{"compound": "C₅H₅Cl₂Ru", "space_group": "C2/c, monoclinic", "method": "r2SCAN+rVV10", "average QTAIM charge of Ru [e]": 0.92, "average QTAIM charge of C [e]": -0.11, "average QTAIM charge of H [e]": 0.13, "average QTAIM charge of Cl [e]": -0.51}
{"compound": "Y6CrGe2S14", "space_group": "P1", "method": "r2SCAN", "average QTAIM charge of Y [e]": 2.05, "average QTAIM charge of Cr [e]": 1.20, "average QTAIM charge of Ge [e]": 1.44, "average QTAIM charge of S [e]": -1.17}
{"compound": "HfCo₆As₄", "space_group": "P-6m2, hexagonal", "method": "r2SCAN", "average QTAIM charge of Hf [e]": 1.78, "average QTAIM charge of Co [e]": 0.09, "average QTAIM charge of As [e]": -0.58}
{"compound": "HfNb₃Ru₄", "space_group": "Pmmm, orthorhombic", "method": "r2SCAN", "average QTAIM charge of Hf [e]": 1.58, "average QTAIM charge of Nb [e]": 1.12, "average QTAIM charge of Ru [e]": -1.24}
{"compound": "Na₂B₂S₇", "space_group": "C2/c, monoclinic", "method": "r2SCAN", "average QTAIM charge of Na [e]": 0.89, "average QTAIM charge of B [e]": 1.66, "average QTAIM charge of S [e]": -0.73}
{"compound": "HfMoAl₆", "space_group": "P4/mmm, tetragonal", "method": "r2SCAN", "average QTAIM charge of Hf [e]": 0.61, "average QTAIM charge of Mo [e]": -1.98, "average QTAIM charge of Al [e]": 0.23}
{"compound": "AgCoCr₄Se₈", "space_group": "F-43m, cubic", "method": "r2SCAN", "average QTAIM charge of Ag [e]": 0.35, "average QTAIM charge of Co [e]": 0.83, "average QTAIM charge of Cr [e]": 1.25, "average QTAIM charge of Se [e]": -0.77}
{"compound": "Ta₂V₄W₅", "space_group": "P-1, triclinic", "method": "r2SCAN", "average QTAIM charge of Ta [e]": 0.23, "average QTAIM charge of V [e]": 0.58, "average QTAIM charge of W [e]": -0.55}
{"compound": "AgB₂AsO₆", "space_group": "C2/c, monoclinic", "method": "r2SCAN+rVV10", "average QTAIM charge of Ag [e]": 0.66, "average QTAIM charge of B [e]": 2.45, "average QTAIM charge of As [e]": 2.82, "average QTAIM charge of O [e]": -1.40}
{"compound": "C7H10O5", "space_group": "P21", "method": "r2SCAN+rVV10", "average QTAIM charge of C [e]": 0.59, "average QTAIM charge of H [e]": 0.18, "average QTAIM charge of O [e]": -1.17}
{"compound": "Cs3SnS3", "space_group": "C2/c", "method": "r2SCAN+rVV10", "average QTAIM charge of Cs [e]": 0.80, "average QTAIM charge of Sn [e]": 1.13, "average QTAIM charge of S [e]": -1.18}
{"compound": "C₄H₂₀MnN₂O₁₀S₂", "space_group": "P-1, triclinic", "method": "r2SCAN+U+rVV10", "average QTAIM charge of N [e]": -1.15, "average QTAIM charge of H [e]": 0.39, "average QTAIM charge of Mn [e]": 1.62, "average QTAIM charge of C [e]": 0.28, "average QTAIM charge of O [e]": -1.35, "average QTAIM charge of S [e]": 2.59}
{"compound": "Y₂Au₆Zn", "space_group": "P-3m1, trigonal", "method": "r2SCAN", "average QTAIM charge of Y [e]": 1.89, "average QTAIM charge of Au [e]": -0.72, "average QTAIM charge of Zn [e]": 0.52}
{"compound": "KTlPdBr₆", "space_group": "C2, monoclinic", "method": "r2SCAN+rVV10", "average QTAIM charge of K [e]": 0.86, "average QTAIM charge of Tl [e]": 1.13, "average QTAIM charge of Pd [e]": 0.52, "average QTAIM charge of Br [e]": -0.42}
{"compound": "Sb₄PTe₇", "space_group": "P-3m1, trigonal", "method": "r2SCAN+rVV10", "average QTAIM charge of Sb [e]": 0.55, "average QTAIM charge of P [e]": -0.11, "average QTAIM charge of Te [e]": -0.30}
{"compound": "Cr₂O₅", "space_group": "Pmmn, orthorhombic", "method": "r2SCAN+U+rVV10", "average QTAIM charge of Cr [e]": 2.15, "average QTAIM charge of O [e]": -0.86}
{"compound": "La₂NiPd₃Sn₄", "space_group": "P-4m2, tetragonal", "method": "r2SCAN", "average QTAIM charge of La [e]": 1.60, "average QTAIM charge of Ni [e]": -0.47, "average QTAIM charge of Pd [e]": -0.99, "average QTAIM charge of Sn [e]": 0.06}
{"compound": "Zr₂NiRh₅", "space_group": "Pbam, orthorhombic", "method": "r2SCAN", "average QTAIM charge of Zr [e]": 1.73, "average QTAIM charge of Ni [e]": -0.25, "average QTAIM charge of Rh [e]": -0.64}
{"compound": "NaInGe2O6", "space_group": "C2/c", "method": "r2SCAN", "average QTAIM charge of Na [e]": 0.88, "average QTAIM charge of In [e]": 2.03, "average QTAIM charge of Ge [e]": 2.45, "average QTAIM charge of O [e]": -1.30}
{"compound": "Mg₃Cu₂Ga", "space_group": "Fd-3m, cubic", "method": "r2SCAN", "average QTAIM charge of Mg [e]": 1.41, "average QTAIM charge of Cu [e]": -1.79, "average QTAIM charge of Ga [e]": -0.64}
{"compound": "Li₄BiNiO₆", "space_group": "C2, monoclinic", "method": "r2SCAN+U", "average QTAIM charge of Li [e]": 0.90, "average QTAIM charge of Bi [e]": 2.54, "average QTAIM charge of Ni [e]": 1.42, "average QTAIM charge of O [e]": -1.26}
{"compound": "BaHgP₂O₇", "space_group": "P-1, triclinic", "method": "r2SCAN", "average QTAIM charge of Ba [e]": 1.71, "average QTAIM charge of Hg [e]": 1.23, "average QTAIM charge of P [e]": 3.86, "average QTAIM charge of O [e]": -1.52}
{"compound": "MgCrSe₂", "space_group": "P4/mmm, tetragonal", "method": "r2SCAN", "average QTAIM charge of Mg [e]": 1.69, "average QTAIM charge of Cr [e]": 1.11, "average QTAIM charge of Se [e]": -1.40}
{"compound": "V₆Mn₂Al", "space_group": "C2/m, monoclinic", "method": "r2SCAN", "average QTAIM charge of V [e]": 0.24, "average QTAIM charge of Mn [e]": -0.80, "average QTAIM charge of Al [e]": 0.15}